crystal; space group; functional; result
Zr₃Hf₂S₇Se₃; P3m1; r2SCAN+D3(BJ); "cell volume 349.7 Å³; number of atoms in the cell 15"
Ba₂SrSc₄O₉; R3̄m; r²SCAN; unit cell volume (hexagonal axes, 48 atoms) 680.8 Å³
ZnMg3SeTe3; Pmm2; r²SCAN; unit cell volume (8 atoms) 244.7 Å³
CdZn3Se4; P-4m2; HSE12+SOC; "cell volume 195.2 Å³; number of atoms in the cell 8; volume per atom 24.40 Å³"
V₄GaGe; P4/mmm; r²SCAN; unit-cell volume (6 atoms) 81.48 Å³
AlBN2; P3m1; PET-OMAD-S (machine-learned potential); "unit-cell volume (Z = 2) 65.42 Å³; volume per atom 8.178 Å³"
MgYAu₂; P4/mmm; r²SCAN; "unit cell volume (4 atoms) 81.55 Å³; volume per atom 20.39 Å³"
Pt9Al2Ga; P-3m1; SCAN+rVV10; "cell volume 169.9 Å³; number of atoms in the cell 12"
YGa₂; P6/mmm; PET-OMat-S (machine-learned potential); "cell volume V 63.41 Å³; number of formula units Z 1"
C6Br6; P21/c; rVV10; "conventional cell volume 494.3 Å³; number of atoms in the cell 24"
W3MoSe8; Pmm2; GFN1-xTB (tight binding); "volume of the unit cell 228.5 Å³; number of formula units Z 1"
La2PdPtAu2Al4; Amm2; GGA-PBEsol; "cell volume V 399.6 Å³; number of formula units Z 2"
AgSbTe; Pnma; r²SCAN; volume of the conventional unit cell (Z = 4) 400.0 Å³
In₂Zr₂Se₃S₃; Pm; r2SCAN+SOC; "unit cell volume 246.5 Å³; number of formula units Z 1"
Ta₂VC₃; C2/c; GGA-PBEsol; "unit-cell volume 248.3 Å³; number of formula units Z 4"
SnGeC₃; R3m; GGA-PBEsol; "volume of the unit cell (hexagonal axes) 373.9 Å³; number of formula units Z 6; volume per atom 12.46 Å³"
NaBiNH; R3m; rev-vdW-DF2; unit cell volume (hexagonal axes, 12 atoms) 189.1 Å³
CsMnIn₂Cl₅; I4/mcm; r2SCAN+U+rVV10; "volume of the conventional unit cell (36 atoms) 1051 Å³; volume per atom 29.20 Å³"
Ti₂GaN; P6₃/mmc; GGA-PBEsol; "volume of the conventional unit cell 101.3 Å³; number of formula units Z 2"
TlGaSeTe; P3m1; PBE+D3(BJ); conventional cell volume (Z = 2) 240.8 Å³
Pb₂AuO₂I; R3̄m; GGA-PBEsol; cell volume V (hexagonal axes, 18 atoms) 433.8 Å³
PdPbS₄; C2/m; r2SCAN+rVV10; "cell volume V 252.7 Å³; number of formula units Z 2; volume per atom 21.06 Å³"
Sn3GeO8; Immm; r²SCAN; "volume of the conventional unit cell 273.8 Å³; number of formula units Z 2"
defect stannite HgIn₂Te₄; -; r²SCAN; volume of the conventional unit cell (14 atoms) 504.0 Å³